First-principles data

* Rb$_5$AsS$_4$Br$_2$ (Amm2, orthorhombic): r²SCAN with independent particles and HSE06's gap, where absorption reaches 1 per μm (remark: 0.37 eV above the gap) photon energy at α = 1 × 10⁴ cm⁻¹ 3.81 eV